Computed values

r2SCAN+rVV10 gives Ba₂AsSe₅ in Cm, monoclinic a V/N of 30.0 Å³ per atom.

r²SCAN predicts that ScRh₂Sb in Fm3̄m, cubic has a mean Bader charge on scandium atoms of 1.58 e, a mean Bader charge on rhodium atoms of -0.85 e and a mean Bader charge on antimony atoms of 0.12 e.

r²SCAN predicts that the (101) surface of CaGa4 in I4/mmm (ending in half a plane of Ca over Ga) has a workfunction of 3.28 eV.

r²SCAN predicts that YMg₂Au in Cmcm, orthorhombic (remark: metallic, and in good metals electrons carry most of the heat) has a Pugh ratio (K/G) of 2.79, a speed of longitudinal sound waves of 3.96 km/s, a transverse sound velocity of 1.95 km/s, a vm of 2.19 km/s, a Debye temperature θD of 230 K and a minimum lattice contribution to the thermal conductivity of 0.54 W/(m·K).

r²SCAN gives Sm₃Sb₅O₁₂ in I4̄3m, cubic an O 2p electron count per atom (filled states) of 5.0 and a VBM-referenced center of mass of the occupied O 2p partial DOS of -2.75 eV.

strained cells' stresses (r2SCAN) predicts that ZnPbP8 in P4/nmm (temperature: 600, bands: hse06, carriers: holes, doping: 19) has a longitudinal elastic stiffness given to AMSET of 67 GPa.

r2SCAN+D3(BJ) gives selenium in C2/m, monoclinic (under 6 GPa) (remark: doubtful) a DOS within ~0.2 eV of EF of 0.454 states/eV per atom.

r²SCAN gives Ag₂CuSiSe₄ in I4̄, tetragonal a centroid of the occupied Se 4p PDOS (EF = 0) of -3.10 eV.

r²SCAN gives HfNbAu in P4/nmm, tetragonal (remark: metallic, and in good metals electrons carry most of the heat) a Pugh ratio (K/G) of 2.80, a speed of longitudinal sound waves of 4.13 km/s, a transverse sound velocity of 2.03 km/s, a vm of 2.28 km/s, a Debye temperature θD of 255 K and a minimum lattice contribution to the thermal conductivity of 0.64 W/(m·K).

r2SCAN+U predicts that the (011̄2) surface plane of chromium(III) sulfate in R3̄, rhombohedral (O-terminated, with O and O beneath) has a surface formation energy of 0.56 J/m².

r2SCAN+rVV10 predicts that an Au (111)/Bi₂Te₂Se (0001) stack has a shortest interfacial contact distance of 2.79 Å and an interfacial dipole energy of 0.815 eV.

r²SCAN predicts that Ag₂Ga₂TeS₃ in C2, monoclinic has a formation energy per atom of -0.54 eV atom⁻¹.